wurtzite BeO in P6₃mc, no. 186
functional: r2SCAN meta-GGA
modulus of rigidity (Hill average): 164.6 GPa
Young's modulus (Voigt–Reuss–Hill average): 395.6 GPa
c11: 454.4 GPa
c12: 122.5 GPa
c13: 85.60 GPa
c33: 492.7 GPa
lab value: shear modulus = 165 GPa (polycrystal, 293 K), Young's modulus = 352 GPa (ceramic, 99.5% BeO), C11 = 461 GPa (bromellite), C12 = 126.5 GPa (bromellite, single crystal), C13 = 88.5 GPa (hexagonal), C33 = 494 GPa (bromellite, 298 K)

ZrCs₂Cl₄Br₂ in C2/m, no. 12
functional: MACE-MPA-0 (machine-learned potential)
modulus of rigidity (Hill average): 3.53 GPa
Young's modulus (Voigt–Reuss–Hill average): 9.37 GPa
isotropic Poisson ratio (VRH): 0.328
speed of sound (longitudinal, polycrystalline): 2.021 km s⁻¹
transverse sound velocity vt of the polycrystalline aggregate: 1.022 km s⁻¹
Debye characteristic temperature from elastic data: 103.3 K

Ga₂CuAgSeSTe₂ in P1, no. 1
functional: SevenNet-l3i5 (machine-learned potential)
modulus of rigidity (Hill average): 16.98 GPa
Young's modulus (Voigt–Reuss–Hill average): 45.68 GPa
max. Γ phonon freq. (computed cell): 287.0 1/cm
AgCuGa₂Se₂Te₂–AgCuGa₂S₂Te₂ mixing energy (C2 endmembers as reference): -2.121 meV atom⁻¹
isotropic Poisson ratio (VRH): 0.345
speed of sound (longitudinal, polycrystalline): 3.642 km s⁻¹

NbTiSi₄C₆ in Pmm2, no. 25
functional: MACE-MPA-0 (machine-learned potential)
modulus of rigidity (Hill average): 81.83 GPa
Young's modulus (Voigt–Reuss–Hill average): 214.1 GPa
isotropic Poisson ratio (VRH): 0.308
speed of sound (longitudinal, polycrystalline): 8.700 km s⁻¹
transverse sound velocity vt of the polycrystalline aggregate: 4.580 km s⁻¹
Debye characteristic temperature from elastic data: 674.8 K

K₂PbTa₂O₇ (potassium lead tantalum oxide) in I4/mmm, no. 139
functional: SevenNet-0 (machine-learned potential)
modulus of rigidity (Hill average): 51.19 GPa
Young's modulus (Voigt–Reuss–Hill average): 130.8 GPa
c11: 262.3 GPa
c12: 53.13 GPa
c13: 49.73 GPa
c33: 116.2 GPa

Zn₅BeSe₂Te₄ in P3m1, no. 156
functional: PET-MAD-S 1.6 (machine-learned potential)
modulus of rigidity (Hill average): 27.60 GPa
Young's modulus (Voigt–Reuss–Hill average): 70.35 GPa
c11: 89.58 GPa
c12: 36.00 GPa
c13: 26.94 GPa
c33: 109.4 GPa

InGaAl₂Sb₄ (indium gallium aluminum antimonide) in P4̄m2, no. 115
functional: PET-OMAD-S+D3(BJ) (machine-learned potential)
modulus of rigidity (Hill average): 24.70 GPa
Young's modulus (Voigt–Reuss–Hill average): 64.02 GPa
c11: 91.17 GPa
c12: 23.22 GPa
c13: 42.01 GPa
c33: 73.87 GPa

NiAsSe in Pmn2₁, no. 31
functional: SevenNet-0 (machine-learned potential)
modulus of rigidity (Hill average): 19.96 GPa
Young's modulus (Voigt–Reuss–Hill average): 55.60 GPa
max. Γ phonon freq. (computed cell): 234.2 1/cm
isotropic Poisson ratio (VRH): 0.393
speed of sound (longitudinal, polycrystalline): 4.093 km s⁻¹
transverse sound velocity vt of the polycrystalline aggregate: 1.717 km s⁻¹